{"formula": "tetragonal ZnLi₂SiS₄", "sg": "I4̄, #82", "case": "gap: HSE06, wavelength: 1030, thickness: 500", "xc": "r2SCAN+rVV10 with independent particles and HSE06's gap, at 1030 nm", "refractive index at 1030 nm (for photon energies below the direct gap)": 2.14, "birefringence Δn at 1030 nm for a photon energy below the direct gap": 0.015}